Computed values

[DFT (r2SCAN)] orthorhombic Ba2GaN (space group Cmcm, orthorhombic): magnetic moment = 0.00 μB per formula unit
[WC] rhombohedral MnO3Ru (space group R3c, rhombohedral) (remark: another spin order may be lower): total magnetic moment = 3.01 μB per formula unit
[DFT (r2SCAN)] Ca3RhBi3 (space group Pmn21): total magnetic moment = 0.00 μB per formula unit
[DFT (r2SCAN)] tetragonal GeSc4Te2 (space group I-42d, tetragonal) (remark: the magnetic order is undecided): net magnetic moment = 0.00 μB/formula unit
[r2SCAN+U] rhombohedral Ba3O8V2 (space group R-3m, rhombohedral): total spin moment = 0.00 μB/formula unit
[r2SCAN+U] pseudobrookite Fe2O5Ti: total magnetization per formula unit = 0.00 μ_B
[hybrid DFT (HSE06)] rhombohedral Ba3NiO4 (space group R-3, rhombohedral) (remark: the magnetic order is undecided): magnetic moment per formula unit = 2.0 μB
[DFT (PBE)] KLa(CO3)2 (space group Pmc21): total magnetization per formula unit = 0.00 μ_B
[DFT (PBEsol)] tetragonal Al4CoFe3 (space group P4/mmm, tetragonal) (remark: other calculations of this phase find no net moment): total spin moment per formula unit = 1.79 μB
[DFT (PBEsol)] MnCoPd3Ni3 (space group P-4m2) (remark: another spin order may be lower): magnetic moment per formula unit = 8.45 μB
[DFT (r2SCAN)] Fe2Ir3 (space group R-3m): magnetic moment per formula unit = 0.00 μB
[DFT (PBE)] rhombohedral Bi2FeInO6 (space group R3, rhombohedral) (remark: other calculations of this phase find no net moment): total magnetization per formula unit = 5.0 μ_B
[DFT (r2SCAN)] trigonal Co2Pd (space group P-3m1, trigonal): total spin moment = 4.07 μB per formula unit
[PBEsol+SOC] tetragonal BiNSe2U2 (space group P-4m2, tetragonal) (remark: another spin order may be lower): magnetic moment = 3.81 μB/formula unit
[DFT (r2SCAN)] KLaNbRuO6 (space group F-43m) (remark: doubtful; another spin order may be lower): net moment per formula unit = 1.0 μB
[DFT (r2SCAN)] trigonal AlCa2MnSi2 (space group P-3m1, trigonal): magnetic moment = 0.00 μB/formula unit